Calculated properties

Crystal; Method; Remark; Result
PbZr0.25Sn0.75O3/CaSnO3 heterojunction, strained to NdScO3 (001); a dielectric-dependent hybrid with spin–orbit coupling; this method failed a lab check: barrier for electrons; ΔEc (second layer relative to the first layer) 0.105 eV
AlGaN (43.75% Al)/AlGaN (87.5% Al) heterojunction, strained to Al0.25Ga0.75N (10−10); HSE06 with spin–orbit coupling; -; "ΔEc (second layer relative to the first layer) 0.525 eV; computed bandgap of the first layer 4.08 eV; computed bandgap of the second layer 4.93 eV"
AlAsSb (6.25% Sb)/GaPSb (62.5% Sb) heterojunction, strained to GaAs (001); HSE06 with spin–orbit coupling; -; "ΔEc (second layer relative to the first layer) 0.216 eV; ΔEv (first layer relative to the second layer) -1.075 eV; computed bandgap of the first layer 1.778 eV; computed bandgap of the second layer 0.919 eV"
KTaO3/BiAl0.25Sc0.75O3 heterojunction, strained to KTaO3 (001); a dielectric-dependent hybrid with spin–orbit coupling; this method failed a lab check: barrier for electrons; ΔEc (second layer relative to the first layer) 0.485 eV
InGaAs (68.75% In)/In0.375Al0.25Ga0.375As heterojunction, strained to In0.5Al0.5As (001); HSE06 with spin–orbit coupling; -; "ΔEc (second layer relative to the first layer) 0.383 eV; ΔEv (first layer relative to the second layer) 0.153 eV; computed bandgap of the first layer 0.479 eV; computed bandgap of the second layer 1.02 eV"
AlPSb (43.75% Sb)/CdS heterojunction, strained to InP (110); HSE06 with spin–orbit coupling; this method failed a lab check: barrier for electrons; ΔEc (second layer relative to the first layer) -0.777 eV
InGaP (93.75% In)/InGaP (81.25% In) heterojunction, strained to InP (110); HSE06 with spin–orbit coupling; -; "ΔEc (second layer relative to the first layer) -0.002 eV; ΔEv (first layer relative to the second layer) -0.039 eV; computed bandgap of the first layer 1.351 eV; computed bandgap of the second layer 1.310 eV"
AlGaN (56.25% Al)/GaN heterojunction, strained to GaN (0001); HSE06 with spin–orbit coupling; -; "ΔEc (second layer relative to the first layer) -0.648 eV; computed bandgap of the first layer 4.217 eV; computed bandgap of the second layer 3.223 eV"
Ba0.5Sr0.5Hf0.25Ge0.75O3/K0.5Ag0.5TaO3 heterojunction, strained to GdScO3 (001); a dielectric-dependent hybrid with spin–orbit coupling; this method failed a lab check: barrier for electrons; ΔEc (second layer relative to the first layer) -0.407 eV
AlAs/Al0.375Ga0.625As on Al0.375Ga0.625As(110); HSE06 with spin–orbit coupling; -; "ΔEc (second layer relative to the first layer) 0.186 eV; ΔEv (first layer relative to the second layer) -0.357 eV; computed bandgap of the first layer 1.977 eV; computed bandgap of the second layer 1.805 eV"
KTaO3/Ba0.5Sr0.5Hf0.75Ti0.25O3 heterojunction, strained to KTaO3 (001); a dielectric-dependent hybrid with spin–orbit coupling; this method failed a lab check: barrier for electrons; ΔEc (second layer relative to the first layer) 0.787 eV
InAsSb (12.5% Sb)/AlGaSb (12.5% Al) heterojunction, strained to InAs (110); HSE06 with spin–orbit coupling; -; "ΔEc (second layer relative to the first layer) 0.991 eV; ΔEv (first layer relative to the second layer) -0.402 eV; computed bandgap of the first layer 0.151 eV; computed bandgap of the second layer 0.741 eV"
Ge/GaPSb (25% Sb) heterojunction, strained to Ge (110); HSE06 with spin–orbit coupling; this method failed a lab check: barrier for electrons; ΔEc (second layer relative to the first layer) 0.300 eV
MgTe/MgSeTe (87.5% Te) heterojunction, strained to Hg0.5Mg0.5Te (110); HSE06 with spin–orbit coupling; -; "ΔEc (second layer relative to the first layer) -0.228 eV; ΔEv (first layer relative to the second layer) -0.00338 eV; computed bandgap of the first layer 2.94 eV; computed bandgap of the second layer 2.71 eV"
InAs/Al0.6875Ga0.3125As0.5625Sb0.4375 heterojunction, strained to InP (001); HSE06 with spin–orbit coupling; -; "ΔEc (second layer relative to the first layer) 1.14 eV; ΔEv (first layer relative to the second layer) 0.0696 eV; computed bandgap of the first layer 0.319 eV; computed bandgap of the second layer 1.53 eV"
AlGaP (93.75% Al)/GaAsP (87.5% P) heterojunction, strained to GaAs (001); HSE06 with spin–orbit coupling; -; "ΔEc (second layer relative to the first layer) 0.370 eV; ΔEv (first layer relative to the second layer) -0.626 eV; computed bandgap of the first layer 1.870 eV; computed bandgap of the second layer 1.615 eV"
GaSb/AlGaSb (50% Al) heterojunction, strained to GaSb (110); HSE06 with spin–orbit coupling; -; "ΔEc (second layer relative to the first layer) 0.351 eV; ΔEv (first layer relative to the second layer) 0.207 eV; computed bandgap of the first layer 0.593 eV; computed bandgap of the second layer 1.152 eV"
β-Al0.5In0.5GaO3/β-Al0.5In0.25Ga1.25O3 heterojunction, strained to β-In0.25Ga1.75O3 (001); a dielectric-dependent hybrid with spin–orbit coupling; -; "ΔEc (second layer relative to the first layer) 0.175 eV; computed bandgap of the first layer 4.72 eV; computed bandgap of the second layer 4.98 eV"
AlGaAs (56.25% Al)/InGaP (68.75% In) heterojunction, strained to GaAs (001); HSE06 with spin–orbit coupling; -; "ΔEc (second layer relative to the first layer) -0.381 eV; ΔEv (first layer relative to the second layer) 0.095 eV; computed bandgap of the first layer 1.956 eV; computed bandgap of the second layer 1.670 eV"
InAlAs (81.25% In)/InAs heterojunction, strained to InAs (001); HSE06 with spin–orbit coupling; -; "ΔEc (second layer relative to the first layer) -0.240 eV; ΔEv (first layer relative to the second layer) -0.049 eV; computed bandgap of the first layer 0.589 eV; computed bandgap of the second layer 0.300 eV"
β-AlIn0.25Ga0.75O3/β-(Al0.25Ga0.75)2O3 heterojunction, strained to β-AlIn0.25Ga0.75O3 (−201); a dielectric-dependent hybrid with spin–orbit coupling; -; "ΔEc (second layer relative to the first layer) -0.302 eV; computed bandgap of the first layer 5.769 eV; computed bandgap of the second layer 5.459 eV"
In0.625Al0.375P/In0.5Ga0.5P on GaAs(001); HSE06 with spin–orbit coupling; -; "ΔEc (second layer relative to the first layer) -0.115 eV; ΔEv (first layer relative to the second layer) -0.130 eV; computed bandgap of the first layer 2.185 eV; computed bandgap of the second layer 1.940 eV"
β-AlIn0.5Ga0.5O3/β-Al0.75In0.25GaO3 on β-Ga2O3(−201); a dielectric-dependent hybrid with spin–orbit coupling; -; "ΔEc (second layer relative to the first layer) 0.208 eV; computed bandgap of the first layer 5.128 eV; computed bandgap of the second layer 5.527 eV"
GaSb/InAs0.875Sb0.125 on GaSb(001); HSE06 with spin–orbit coupling; -; "ΔEc (second layer relative to the first layer) -0.870 eV; ΔEv (first layer relative to the second layer) 0.416 eV; computed bandgap of the first layer 0.589 eV; computed bandgap of the second layer 0.135 eV"